At the PET-OMat-S (machine-learned potential) level, La$_{2}$AuZn (P4/mmm) shows a cell volume V of 107.2 Å³ and a number of atoms in the cell of 4.
According to DFT-PBEsol, CdSn5Se6 (C2/m) has a cell volume V of 618.0 Å³ and a number of formula units Z of 2.
According to PET-MAD-S 1.6 (machine-learned potential), antifluorite Li$_{2}$S (Fm-3m) has a cell volume V of 184.1 Å³ and a number of atoms in the cell of 12.
At the PBE+D3(BJ) level, P-AuBr shows a cell volume V (8 atoms) of 220.5 Å³.
According to r2SCAN+rVV10, K2TlCl3 (P4/mmm) has a cell volume V of 158.8 Å³ and a number of formula units Z of 1.
At the DFT-PBE level, Mn2Pd5Ge (P4/mmm) shows a cell volume V of 120.8 Å³ and a number of formula units Z of 1.
According to HSE12s, SbInSe$_{3}$ (R3c) has a cell volume V (hexagonal axes, Z = 6) of 863.4 Å³ and a volume per atom of 28.78 Å³.
According to BEEF-vdW, CsKCu$_{2}$Cd$_{2}$S$_{4}$ (Cmm2) has a cell volume V of 552.9 Å³ and a number of formula units Z of 2.
According to optB88-vdW, Mn3Sn (P63/mmc) has a cell volume V of 113.7 Å³, a number of formula units Z of 2 and a volume per atom of 14.21 Å³.
According to EAM (force field), Ag$_{3}$CuAl$_{6}$ (P3m1) has a cell volume V (Z = 1) of 182.7 Å³.
At the r2SCANh level, LiAs$_{5}$O$_{12}$ (P2$_{1}$/m) shows a cell volume V (Z = 4) of 776.2 Å³.
At the r2SCAN+rVV10 level, ordered WS$_{0.5}$Te$_{0.25}$Se$_{1.25}$ (Cm) shows a cell volume V (24 atoms) of 495.6 Å³.
According to vdW-DF-cx, MgCu2In (P4/mmm) has a cell volume V of 63.94 Å³, a number of formula units Z of 1 and a volume per atom of 15.99 Å³.
At the rev-vdW-DF2 level, PbBrI (R3m) shows a cell volume V (hexagonal axes, 9 atoms) of 353.5 Å³.
At the vdW-DF-C09 level, Cs2MgBr4 (I4/mmm) shows a cell volume V of 498.7 Å³ and a number of atoms in the cell of 14.
At the HSE06+D3(BJ) level, Ni$_{2}$CuTe$_{4}$S$_{2}$ (Cm) shows a cell volume V of 335.8 Å³ and a number of formula units Z of 2.
According to DFT-r2SCAN, KNdBe4P4 (P-3m1) has a cell volume V of 175.1 Å³ and a number of formula units Z of 1.
At the DFT (LDA) level, TiZrSe$_{4}$ (P-3m1) shows a cell volume V of 256.8 Å³ and a number of formula units Z of 2.
According to DFT (LDA), InGaPAs (Pmm2) has a cell volume V of 93.92 Å³ and a number of formula units Z of 1.
At the DFT-r2SCAN level, TbCu2Al3 (P6/mmm) shows a cell volume V (Z = 1) of 98.52 Å³.
According to DFT-PBEsol, Hg4SSeTe2 (P3m1) has a cell volume V of 246.7 Å³ and a number of formula units Z of 1.
At the SevenNet-l3i5 (machine-learned potential) level, ordered GaP$_{0.25}$As$_{0.5}$Sb$_{0.25}$ (R3m) shows a cell volume V (hexagonal axes, 24 atoms) of 582.9 Å³.
At the r2SCAN+rVV10 level, RbSi$_{5}$P$_{3}$ (Pmmn) shows a cell volume V (Z = 2) of 406.8 Å³.
At the DFT-PBE level, Cs$_{2}$KCrBr$_{6}$ (P2$_{1}$/c) shows a cell volume V of 746.0 Å³, a number of formula units Z of 2 and a volume per atom of 37.30 Å³.